First-principles data

| formula | space group | functional | total spin moment [μB per formula unit] |
|---|---|---|---|
| Sc2ZrCo | P4/mmm, #123 | r²SCAN | 0.00 |
| Na2MgBr4 | Cmmm, #65 | r²SCAN | 0.00 |